hexagonal La₃CoAl₃Sn₂ [P6̄2m, no. 189]
functional: r²SCAN
electric field gradient Vzz at Sn: -19.3 ×10²¹ V/m²
EFG asymmetry parameter η at the Sn site: 0.05

tetragonal yttrium orthoniobate, yttrium-site zirconium
functional: HSE06
remark: further charges may be stable
charge-state transition level (+/0) referenced to the VBM: 4.48 eV
charge-state transition level (+/0) under the CBM: 0.98 eV

monoclinic NaInP₂O₇ [C2, no. 5]
functional: r2SCAN+SOC
energy separation of the spin-split valence bands: 0.00 meV
SOC-induced conduction-band spin splitting: 0.00 meV

LaPdBi2 [P4/nmm]
functional: N12
density of states N(E) averaged over approximately EF ± 0.2 eV: 0.677 states/eV per atom

monoclinic In₃Ga₄AlAs₈ [Pm, no. 6], +2% (010) biaxial strain
functional: OFR2
volume: 25 Å3/atom

trigonal ordered Mg₀.₅Hg₀.₅S [P3m1, no. 156]
functional: r²SCAN
E_above_hull: 40 meV/atom
E_coh per atom: 2.94 eV per atom
mass per unit volume: 4.93 g/cm3
formation energy per atom including spin-orbit coupling: -0.926 eV per atom

triclinic Na₄Ni₅O₁₀ [P1̄, no. 2]
functional: r2SCAN+U
volume: 10 Å3/atom

rhombohedral CaAu₈In₃ [R3m, no. 160]
functional: r²SCAN
average atomic basin volume of calcium from Bader analysis: 13.6 Å3
average atomic basin volume of gold from Bader analysis: 21.0 Å3
average atomic basin volume of indium from Bader analysis: 21.3 Å3

Mg2C [Fm-3m], +2% uniaxial strain along [111], other dimensions held
functional: r²SCAN
strain energy: 2.799 meV/atom
uniaxial stress (tension positive): 3.309 GPa

rhombohedral Ti₂FeCoSb₂ [R3m, no. 160], (0001) slab
functional: r²SCAN
Ead of H using r²SCAN: -1.21 eV
Ead of O using r²SCAN: -2.08 eV
r2SCAN adsorption energy of H relative to that of O: 0.87 eV

tetragonal Cd₄BeS₅ [I4̄, no. 82], cadmium-site vanadium
functional: r2SCAN with HSE06 band edges
no-phonon line energy for hole trapping by the defect in charge state 0: 1.89 eV
structural relaxation energy after a defect of charge 0 captures a hole: 0.56 eV
mean phonon energy ħω for hole capture at q = 0: 35 meV
S (Huang–Rhys, lower bound) for h⁺ capture at q = 0: 15.9
classical hole capture barrier (q = 0): 0.80 eV
photoluminescence peak energy for radiative recombination of a valence-band hole with the defect in charge state 0: 1.33 eV

tetragonal Ga₂Te₅(101) covered by orthorhombic BaH₂(100), fit 3
functional: r2SCAN+rVV10 with HSE06 band edges
valence band offset of BaH₂ with respect to Ga₂Te₅: -0.959 eV
conduction band offset of BaH₂ with respect to Ga₂Te₅: 1.43 eV

tetragonal Hf₂IrCu [P4/mmm, no. 123]
functional: r²SCAN
electric field gradient Vzz at Cu: -2.60 ×10²¹ V/m²
EFG asymmetry parameter η at the Cu site: 0.00

tetragonal HfNbIn [I4mm, no. 107]
functional: HSE03
density of states N(E) averaged over approximately EF ± 0.2 eV: 0.881 states/eV per atom
⟨vF⟩: 2.593 10⁵ m/s

cubic PtBiS [P2₁3, no. 198], (001) slab, d_slab = 6.3 Å
functional: r²SCAN
CBM depth below vacuum: 4.3 eV

tetragonal Ir₈Li₃MgGe₄ [I4/mmm, no. 139]
functional: r²SCAN
enthalpy of formation: -0.3 eV per atom